Computed values

Task: estimate the r²SCAN result for orthorhombic Hf₃Si₅ (hafnium silicide) (Fdd2).
Answer: cell volume V (64 atoms) 1043 Å³ and volume per atom 16.30 Å³